Calculated properties

Crystal	Symmetry	Method	Result
AgIn3Te2Se3	P1	r2SCAN+rVV10	unit cell volume (Z = 1) 275.4 Å³
NaAg2Pr3Br12	P3	r2SCAN+rVV10	unit cell volume 485.6 Å³; number of formula units Z 1
Ti2In	Cmcm	r2SCAN	unit cell volume 220.7 Å³; number of atoms in the cell 12; volume per atom 18.39 Å³
ScPt2Zn	Fm-3m	HSE12s	unit cell volume (16 atoms) 255.6 Å³
Rb2ZrF6 (rubidium hexafluorozirconate)	P-3m1	B3LYP	unit cell volume (Z = 1) 167.1 Å³; volume per atom 18.57 Å³
LiAgGa2Se4	I-4	r2SCAN	unit cell volume (16 atoms) 385.9 Å³; volume per atom 24.12 Å³
Cr3Ir7	C2/m	r2SCAN	unit cell volume (20 atoms) 276.0 Å³
Ta2O5	Pmmn	r2SCAN	unit cell volume 193.3 Å³; number of atoms in the cell 14; volume per atom 13.81 Å³
Al3SiCP2N	P1	PBEsol	unit cell volume 236.0 Å³; number of formula units Z 2
Ca3NbV12O32	C2/m	r2SCAN+U	unit cell volume (96 atoms) 1259 Å³
Ga3Al2NAs4	R3m	GFN1-xTB (tight binding)	unit cell volume (hexagonal axes, 30 atoms) 624.7 Å³
Bi3AlO6	R3	MACE-MPA-0 (machine-learned potential)	unit cell volume (hexagonal axes) 441.3 Å³; number of formula units Z 3
Zn3Bi2S2Cl8	C2/m	PBE+D3(BJ)	unit cell volume (30 atoms) 711.5 Å³
Ti5N2	C2/c	r2SCAN	unit cell volume (Z = 4) 367.4 Å³
MgHg3ZnTe5	R3m	HISS	unit cell volume (hexagonal axes) 994.8 Å³; number of formula units Z 3
ZrMoN	Pmn21	r2SCAN	unit cell volume (Z = 2) 82.58 Å³
Ba3Pd2In9	Immm	r2SCAN	unit cell volume 772.2 Å³; number of formula units Z 2
TaNbTe8	P422	PET-OMat-S (machine-learned potential)	unit cell volume 300.3 Å³; number of formula units Z 1
CoNiCu	I4mm	PBEsol	unit cell volume (6 atoms) 64.25 Å³
Sc3Se	Cmcm	TM	unit cell volume 335.7 Å³; number of atoms in the cell 16
CsCl-type AuY	-	PBE	unit cell volume (Z = 1) 46.71 Å³
alpha-cesium lead bromide	-	PBE	unit cell volume (Z = 1) 215.6 Å³
Sc3PdAu2	P4/mmm	r2SCAN	unit cell volume 113.3 Å³; number of atoms in the cell 6
In4B3P7	Cm	LDA	unit cell volume (Z = 2) 511.0 Å³